Q: What does DFT-r2SCAN give for monoclinic VTi2Se4 (space group Cm, #8)?
A: The E_coh per atom is 4.71 eV per atom and the theoretical density is 5.46 g/cm^3.

Q: What does DFT-r2SCAN give for rhombohedral Sn2GaIn4 (space group R-3m, #166)?
A: The N(EF) including spin-orbit coupling is 0.46 per eV per atom.

Task: estimate the DFT-r2SCAN result for monoclinic Ga2RuTh (space group P21/m, #11).
Answer: resistivity × MFP, worst axis 33.9 ×10⁻¹⁶ Ω m²

Task: estimate the DFT-r2SCAN result for tetragonal Co5TaSc2B2 (space group P4/mbm, #127).
Answer: Sc 3d electron count per atom (filled states) 1.9, Sc 3d-band center vs. EF (occupied states) -2.56 eV, Ta 5d electron count per atom (filled states) 4.0, Ta 5d-band center vs. EF (occupied states) -3.01 eV, Co 3d electron count per atom (filled states) 7.8 and Co 3d-band center vs. EF (occupied states) -2.39 eV